[DFT-HSE06] Ti3SnO8 (Cmmm): formation enthalpy = -2.8 eV/atom
[r2SCAN+U] Ca3ZnMnO6 (R-3c): formation enthalpy = -2.7 eV/atom
[r2SCAN+rVV10] Ba3InAs3 (Pnma): formation enthalpy = -1.2 eV/atom
[WC] Ti2N2Se (P-3m1) (remark: doubtful: it includes the strain energy of another functional's geometry): formation enthalpy = -1.4 eV/atom